HSE06@PBE predicts that CaGeN₂ [R3̄m] has a calculated Eg (direct) of 2.770 eV.

r2SCAN gives CsLaRh₄Ge₄ [P4/nmm] a volume of 22.0 A^3/atom.